Computed values

With r2SCAN+rVV10, we obtain for orthorhombic RuBaSb2 (No. 63) an ε1 at 633 nm of 1.2 and an imaginary permittivity ε″ at 633 nm of 12.
With HSE06, we obtain for tetragonal Bi2Eu2Sr2O (No. 139) a theoretical band-gap energy of 0.7 eV.
With GW (G0W0 from HSE06), we obtain for tetragonal CoNiTeO6 (No. 102) a theoretical band-gap energy of 0.9 eV.
Calculations on tetragonal AgPtLa6 (No. 139) with r2SCAN yield a density of states at the Fermi energy including spin-orbit interaction of 1.01 per eV per atom.